Computed values

We ran r²SCAN+rVV10 on P2/c InTaO4(010) on Pnma GeS(001) and found that its W$_{sep}$ is 0.45 J m⁻², its d$_{min}$ (film–substrate) is 2.05 Å and its interface dipole (ID) is 0.04 eV.